Task: estimate the DFT (r2SCAN) result for KTlB₂H₈ in R3̄m.
Answer: m_h* (ab plane) 1.2 m_0 and c-axis hole effective mass 0.79 m_0

Q: What does DFT (r2SCAN) give for TlBa2RuO6 in C2/m?
A: The effective mass of holes normal to the (100) plane is 3.5 m_0, the b-axis hole effective mass is 4.8 m_0 and the c-axis hole effective mass is 4.9 m_0.

Q: What does r2SCAN+rVV10 give for Hf₂TeS₆ in C2/m?
A: The m_h at 13° to the (001) plane normal is 0.74 m_0, the b-axis hole effective mass is 1.2 m_0 and the hole eff. mass (13° from a) is 3.7 m_0.

Q: What does r2SCAN+rVV10 give for GaSiTe₃ in C2/m?
A: The b-axis hole effective mass is 0.25 m_0, the effective mass of holes normal to the (100) plane is 6.8 m_0 and the c-axis hole effective mass is 15 m_0.

Q: What does r2SCAN+rVV10 give for Zn₂O₂F₄ in C2/m?
A: The hole effective mass along [100] is 5.2 m_0 and the b-axis hole effective mass is 15 m_0.

Q: What does r2SCAN+rVV10 give for HgK₂SiTe₄ in I4̄2m?
A: The m_h* (ab plane) is 0.95 m_0 and the c-axis hole effective mass is 0.87 m_0.

Task: estimate the DFT (r2SCAN) result for SrGeOSe₂ in P2₁2₁2₁.
Answer: hole effective mass along [100] 0.68 m_0, b-axis hole effective mass 2.9 m_0 and c-axis hole effective mass 2.9 m_0

Q: What does r2SCAN+rVV10 give for CuCsBr₂Cl in I4/mmm?
A: The m_h* (ab plane) is 0.22 m_0 and the c-axis hole effective mass is 2.1 m_0.

Q: What does DFT (r2SCAN) give for PrSrIO₆ in P3̄1c?
A: The m_h* (ab plane) is 7.1 m_0 and the c-axis hole effective mass is 5.1 m_0.

Task: estimate the DFT (r2SCAN) result for HoDyK₂O₄ in P2/m.
Answer: b-axis hole effective mass 1.5 m_0, hole effective mass along [100] 1.5 m_0 and out-of-plane hole effective mass (⊥ ab) 7.1 m_0

Q: What does r2SCAN+rVV10 give for Y₂GeAt₂ in R3̄m?
A: The m_h* (ab plane) is 0.52 m_0 and the c-axis hole effective mass is 4.9 m_0.

Task: estimate the r2SCAN+rVV10 result for CrO3 in Pnma.
Answer: b-axis hole effective mass 1.5 m_0, c-axis hole effective mass 4.5 m_0 and hole effective mass along [100] 35 m_0

Task: estimate the r2SCAN+rVV10 result for C₃₀H₂₈CuN₈O₆S₂ in P1̄.
Answer: [110] hole mass 3.3 m_0

Task: estimate the r2SCAN+rVV10 result for Cd5Te4S in R3m.
Answer: m_h* (ab plane) 0.51 m_0 and c-axis hole effective mass 8.2 m_0

Task: estimate the r2SCAN+rVV10 result for C₁₁H₁₆O₂S₅ in P2₁.
Answer: m_h at 10° to the (001) plane normal 6.5 m_0, b-axis hole effective mass 7.3 m_0 and hole eff. mass (10° from a) 23 m_0

Q: What does r2SCAN+U+rVV10 give for CrCoTlCl₆ in C2?
A: The c-axis hole effective mass is 0.63 m_0, the b-axis hole effective mass is 1.4 m_0 and the hole effective mass along [100] is 1.4 m_0.